Computed values

Pd1 Sc2 Zn16 (R3m, no. 160) | r2SCAN | energy above hull: 8 meV/atom | cohesive energy: 2.14 eV/atom | states at Fermi level: 0.34 per eV per atom | unenhanced Sommerfeld coefficient: 15.2 mJ/(mol K²) | density: 7.29 g/cm³